crystal	space group	theory	result
ZnIn₄P₄Se	R3m, No. 160	HSE06	unit cell volume (hexagonal axes, Z = 3) 757.7 Å³
TiNb3	Fm-3m	r2SCAN+SOC	cell volume 283.8 Å³; number of atoms in the cell 16
lead cadmium selenide Pb₃CdSe₄	I4/mmm, No. 139	TM	cell volume V (Z = 2) 437.7 Å³
TiNb2Mo3	Amm2	r2SCAN+D3(BJ)	volume of the unit cell (Z = 2) 194.3 Å³
half-Heusler NbRuSb	F4̄3m, No. 216	PBEsol	conventional cell volume 230.0 Å³; number of atoms in the cell 12; volume per atom 19.17 Å³
ZnS	P63/mmc	PBEsol	unit cell volume (4 atoms) 64.12 Å³; volume per atom 16.03 Å³
Ruddlesden–Popper Sr₃Ti₂O₇	I4/mmm, No. 139	r2SCAN	conventional cell volume 311.3 Å³; number of formula units Z 2
platinum palladium nickel silicide PtPdNi₂Si₂	P4mm, No. 99	PBEsol	volume of the conventional unit cell (Z = 1) 74.81 Å³; volume per atom 12.47 Å³
Ga₃AsP₂O₁₂	C2, No. 5	PBEsol	volume of the unit cell 477.0 Å³; number of formula units Z 2
Sc-Pd-Pt compound Sc₄PdPt	Pmc2₁, No. 26	r2SCAN	conventional cell volume (12 atoms) 244.8 Å³; volume per atom 20.40 Å³
LiBC₂O₆	C222₁, No. 20	r2SCAN	unit-cell volume 424.0 Å³; number of formula units Z 4; volume per atom 10.60 Å³
KNa2NiO2	I4/mmm	r2SCAN	unit-cell volume (12 atoms) 194.0 Å³
InSbSTe2	R3m	PET-OMat-S (machine-learned potential)	unit-cell volume (hexagonal axes, 15 atoms) 444.3 Å³; volume per atom 29.62 Å³
TiO₂(B)	-	PET-OMat-S (machine-learned potential)	volume of the conventional unit cell 293.5 Å³; number of atoms in the cell 24
rubidium lead bismuth fluoride RbPbBiF₆	I4mm, No. 107	HSEsol	unit cell volume (18 atoms) 310.3 Å³; volume per atom 17.24 Å³
Y3As2	R-3m	PBEsol	unit cell volume (hexagonal axes) 403.5 Å³; number of formula units Z 3